First-principles data

formula; method; remark; refractive index at 1550 nm
non-crystalline Ge–Si–Te (36 at.% Ge, 27 at.% Si and 37 at.% Te); r²SCAN with HSE06's shift; a learned potential made the glass; 4.222
amorphous Si37Sb20Te43; r²SCAN with HSE06's shift; a learned potential made the glass; 3.866
non-crystalline Ge–Te–Se–S (10 at.% Ge, 11 at.% Te, 5 at.% Se and 74 at.% S); r²SCAN with HSE06's shift; a learned potential made the glass; 2.367
amorphous Ge14Se75Te11; r²SCAN with HSE06's shift; a learned potential made the glass; 2.744
non-crystalline Ge–Te–Se (28 at.% Ge, 56 at.% Te and 16 at.% Se); r²SCAN with HSE06's shift; a learned potential made the glass; 3.778
non-crystalline Ga–Ge–Se (16 at.% Ga, 45 at.% Ge and 39 at.% Se); r²SCAN with HSE06's shift; a learned potential made the glass; 3.952
non-crystalline Ge–Sb–Se (35 at.% Ge, 8 at.% Sb and 57 at.% Se); r²SCAN with HSE06's shift; a learned potential made the glass; 3.027
non-crystalline Ge–Sb–Te–Se (23 at.% Ge, 12 at.% Sb, 56 at.% Te and 9 at.% Se); r²SCAN with HSE06's shift; a learned potential made the glass; 4.259